Computed values

r²SCAN run on monoclinic Cs1 I2 Rb1 Se6 in Pm (remark: doubtful: the gap is so narrow that the bands may be inverted) finished: m_h* (harmonic average over directions) = 0.972 m₀
r2SCAN and HSE06 run on triclinic Cu1 K6 O8 Si2 in P1̄ finished: band center of the strongest IR absorption = 902 cm-1, I_IR of the strongest band = 1514 km/mol, total infrared absorption intensity = 6545 km/mol, maximum polar-mode LO frequency ω_LO = 993 cm-1
r2SCAN+rVV10 run on rhombohedral Ra1 Sb2 Th1 in R3̄m finished: average Bader volume of Ra = 34.3 Å^3, average Bader volume of Th = 26.1 Å^3, average Bader volume of Sb = 47.8 Å^3
r2SCAN with HSE06's shift run on Ge–Sb–Te glass (8 at.% Ge, 22 at.% Sb and 70 at.% Te) (remark: a learned potential made the glass; this method failed a lab check: Tauc gap, between like materials) finished: theoretical Tauc optical gap = 0.401 eV
r2SCAN+rVV10 run on monolayer PtSe₂ supported on Pb(110) finished: rigid work of separation = 0.528 J m-2, interfacial spacing = 2.82 Å, work function Φ of the contact = 3.75 eV
r²SCAN run on aluminum yttrium oxide glass (Y/(Al+Y) = 0.22) (remark: a learned potential made the glass) finished: low-frequency dielectric constant = 9.499
GGA-PBEsol run on rhombohedral Al5 N2 P2 Sb1 in R3m finished: lowest Γ-point phonon frequency excluding acoustic modes (imaginary reported as negative) = 40.82 cm-1
r²SCAN run on tetragonal aluminum monoxycarbide in I4̄2d, at 300 K finished: phonon frequency below which 50% of the heat is carried = 168 cm-1, phonon frequency below which 90% of the heat is carried = 337 cm-1
r2SCAN+rVV10 run on hexagonal Ag1 Au1 Ba2 Sb2 in P6̄m2 finished: imaginary dielectric function ε_2 (interband only) at 0.5 eV = 8.9, imaginary dielectric function ε_2 (interband only) at 0.75 eV = 4.9, imaginary dielectric function ε_2 (interband only) at 1 eV = 4.5, imaginary dielectric function ε_2 (interband only) at 1.25 eV = 4.4, imaginary dielectric function ε_2 (interband only) at 1.5 eV = 5.4, imaginary dielectric function ε_2 (interband only) at 2 eV = 22
r2SCAN+rVV10 run on In-Ga-O glass (cation ratio In:Ga = 70:30) (remark: a learned potential made the glass; this method failed its lab check; its conductivities tend to be low) finished: harmonic (Allen-Feldman) thermal conductivity at 100 K = 0.439 W m-1 K-1, harmonic (Allen-Feldman) thermal conductivity at 150 K = 0.574 W m-1 K-1, harmonic (Allen-Feldman) thermal conductivity at 200 K = 0.666 W m-1 K-1, harmonic (Allen-Feldman) thermal conductivity at 250 K = 0.730 W m-1 K-1, harmonic (Allen-Feldman) thermal conductivity at 400 K = 0.826 W m-1 K-1, harmonic (Allen-Feldman) thermal conductivity at 500 K = 0.855 W m-1 K-1
r2SCAN+U shifted to the HSE06 gap run on monoclinic Mn1 Na2 O15 P5 in P2₁/m finished: refractive index for 589 nm light polarised at an angle of 41° to the a-axis = 1.57, real part of the refractive index for E ∥ b at 589 nm = 1.59, refractive index n for 589 nm light polarised at 27° to the c axis = 1.65
r²SCAN run on triclinic potassium dimolybdate in P1̄ finished: G = 15.7 GPa, Young's modulus E = 40.5 GPa, Poisson coefficient = 0.29, D_calc = 3.61 g cm⁻³, bulk modulus (K) = 30.7 GPa, elastic anisotropy index Aᵁ = 1.9